DFT results

C8H8ClNO (Cc); r2SCAN + SOC; energy separation of the spin-split valence bands 0.00 meV; magnitude of the conduction-band spin splitting 0.00 meV
Ca2 Mo2 N1 O5 (P4/mmm, #123), on the lattice of Sr2Mo2NO5; r2SCAN; mean nearest-neighbour distance 2.132 Å; ⟨dNN⟩ (Ca site, 12-fold coordination) 2.805 Å
cesium copper nickel fluoride (Cs₂Cu₂NiF₆) (C2/m, #12); r2SCAN+U shifted to the HSE06 gap; direct-transition absorption onset at α = 1 × 10⁴ cm⁻¹ 3.52 eV; computed absorption onset relative to the band gap 0.25 eV; direct-transition absorption onset at α = 10 × 10⁴ cm⁻¹ 3.83 eV; direct absorption coefficient at 589 nm 0.00 per μm; ideal solar cell efficiency for a 0.5 μm thick absorber with direct absorption only 1.4 %
C₂H₄N₃O₄PZn (Pca2₁, #29); r2SCAN+rVV10; elastic constant C11 51.2 GPa; elastic constant C12 24.5 GPa; elastic constant C13 28.2 GPa; elastic constant C22 86.7 GPa; elastic constant C23 24.9 GPa; elastic constant C33 36.8 GPa